DFT results

cubic Ag1 Al1 Cr4 S8 in F-43m by r2SCAN → rms atomic displacement of silver per Cartesian direction at 0 K 0.043 Å, rms atomic displacement of aluminum per Cartesian direction at 0 K 0.050 Å, rms atomic displacement of chromium per Cartesian direction at 0 K 0.042 Å, rms atomic displacement of sulfur per Cartesian direction at 0 K 0.048 Å
tetragonal Au3 Ge4 Sn1 Sr2 in P-4m2 by r2SCAN → wavelength of the reflectance dip 440 nm, reflectivity at the bottom of the spectral dip 49 %
RuP3O9 in C2/c by r2SCAN → B/G 1.70, longitudinal sound velocity 6.14 km s⁻¹, shear wave velocity 3.52 km s⁻¹, average acoustic velocity 3.91 km s⁻¹, Debye temp. 503 K, minimum lattice thermal conductivity κ_min 1.4 W/(m K)
triclinic C18H28N2O2 in P-1 by r2SCAN+rVV10 → G 6.1 GPa, Young's modulus of elasticity 15.8 GPa, transverse contraction ratio 0.29, theoretical density 1.30 g/cm^3, bulk modulus of elasticity 11.6 GPa, universal anisotropy index A^U 2.3
orthorhombic Al2 Lu1 Ni1 in Cmcm, (001) facet, thickness t = 13.5 Å by PBEsol → E_vac − E_F 4.0 eV
monoclinic Hf1 Mg3 N6 Ti2 in C2/m by r2SCAN (remark: has imaginary modes) → largest imaginary phonon frequency -107 cm⁻¹, frequency of the highest phonon mode 729 cm⁻¹
rhombohedral Ag4 Cl8 Li1 Na3 in R-3m by r2SCAN → formation energy relative to the convex hull 18 meV/atom, atomisation energy per atom 3.02 eV per atom, theoretical density 3.88 g/cm^3
olivine LiNiPO4 by r2SCAN+U, quasi-harmonic to first order → average linear thermal expansion coefficient at room temperature (r2SCAN+U) 13.4 ppm/K, linear expansion coefficient α averaged over 300–1000 K using r2SCAN with a Hubbard U correction 15.5 ppm/K, thermodynamic Grüneisen parameter at room temperature from r2SCAN with a Hubbard U correction 1.50, thermal pressure coefficient (∂P/∂T)_V at room temperature (r2SCAN+U) 4.25 MPa/K